* tin selenide [No. 42]: r2SCAN+rVV10 depth of the monolayer conduction band minimum below the vacuum level 3.22 eV, monolayer thickness excluding van der Waals radii 2.89 angstrom, basal spacing of the crystal 6.37 angstrom, shortest interlayer contact 3.53 angstrom